* Cd3(CO3)2 (R-3c), (10-14) surface: DFT (r2SCAN) (remark: perhaps lowered by a distortion) γ_surf 0.2 J/m^2